First-principles data

| compound | symmetry | functional | remark | result |
|---|---|---|---|---|
| Ge5Si3 | Cm | PET-MAD-S 1.6 (machine-learned potential) | - | conventional cell volume 348.0 Å³; number of atoms in the cell 16; volume per atom 21.75 Å³ |
| CsMn2AsS | #107 | r²SCAN | - | conventional cell volume (Z = 2) 255.8 Å³ |
| CsLi2F3 | Immm | r²SCAN | - | conventional cell volume 161.2 Å³; number of atoms in the cell 12; volume per atom 13.43 Å³ |
| In6AlGaTe7S | Cm | PBE | doubtful | conventional cell volume 1007 Å³; number of atoms in the cell 32 |
| Ga2Al2N3As | #35 | HISS | - | conventional cell volume (Z = 2) 210.3 Å³ |
| Ba2AlTaO6 | #225 | LDA | - | conventional cell volume 490.5 Å³; number of atoms in the cell 40 |
| LaCu2As2 | P-3m1 | PBEsol | - | conventional cell volume (Z = 1) 97.92 Å³ |
| Zn5O4 | #166 | r²SCAN | - | conventional cell volume (hexagonal axes) 290.2 Å³; number of atoms in the cell 27 |
| CsIr(SO4)2 | #148 | HSE06 | - | conventional cell volume (hexagonal axes) 549.7 Å³; number of formula units Z 3 |
| FeSe | #194 | PET-OMat-S (machine-learned potential) | - | conventional cell volume 66.81 Å³; number of atoms in the cell 4 |
| CsRbCdZnF6 | #216 | r²SCAN | - | conventional cell volume (40 atoms) 634.9 Å³; volume per atom 15.87 Å³ |
| Ba2CaRuSe6 | I4/m | PBEsol | - | conventional cell volume 531.8 Å³; number of atoms in the cell 20; volume per atom 26.59 Å³ |
| In4Al2N3Sb3 | #8 | PBE | - | conventional cell volume 555.9 Å³; number of formula units Z 2 |
| V2CN | #166 | r²SCAN | - | conventional cell volume (hexagonal axes, 12 atoms) 106.3 Å³ |
| VCoPd | #107 | r²SCAN | - | conventional cell volume (6 atoms) 78.84 Å³ |
| CuInO2 | #160 | PBEsol | - | conventional cell volume (hexagonal axes, 12 atoms) 161.4 Å³; volume per atom 13.45 Å³ |
| Sr11Lu24MgO48 | #44 | r²SCAN | - | conventional cell volume (Z = 2) 2349 Å³; volume per atom 13.98 Å³ |
| Mo2WVSe5Te3 | Pm | r2SCAN+D3(BJ) | - | conventional cell volume (Z = 1) 268.1 Å³ |
| BaMnF4 | #36 | r2SCAN+U | - | conventional cell volume 382.6 Å³; number of atoms in the cell 24; volume per atom 15.94 Å³ |
| Sr2HgB2O6 | #166 | PET-OMAD-S+D3(BJ) (machine-learned potential) | - | conventional cell volume (hexagonal axes) 416.8 Å³; number of formula units Z 3; volume per atom 12.63 Å³ |
| BaMg2As2 | #139 | MS2 | - | conventional cell volume 255.3 Å³; number of formula units Z 2 |
| Cd4SeTe3 | #8 | Stillinger-Weber (force field) | - | conventional cell volume (16 atoms) 517.3 Å³; volume per atom 32.33 Å³ |
| Li3SrNiBi5 | C2/m | r2SCAN+rVV10 | - | conventional cell volume (Z = 4) 1004 Å³; volume per atom 25.09 Å³ |
| Ag4ZnGa3O8 | #166 | r²SCAN | - | conventional cell volume (hexagonal axes, Z = 3) 576.0 Å³ |